DFT results

According to r²SCAN+rVV10 with HSE06 band edges, rhodium(001)/thorium dioxide (110) has a ΦBn of 3.11 eV.

According to r2SCAN, an orthorhombic YGa(010) slab (Cmcm) (outermost layer Y, subsurface Ga) has a WF of 2.9 eV.

At the r2SCAN level, tetragonal Zr₂TaPt (P4/mmm) shows a calculated band-gap energy (incl. SOC) of 0.00 eV.

According to r2SCAN, orthorhombic Y₄RhSn₈ (Pmm2) has a bare conduction-electron plasma energy Ep of 3.60 eV, a lowest bare plasma energy over all polarisations of 2.32 eV, a lowest-energy plasmon of 13.77 eV, a Q_LSP (−ε′/ε″) at 633 nm of 0.00, an αs (opaque sample) of 41 % and a T_vis of a 10 nm film of 24 %.